* chalcopyrite CuAlSe2 (I-42d): derived from DFT (r²SCAN) band gap of the r2SCAN run from which G0W0 starts 1.47 eV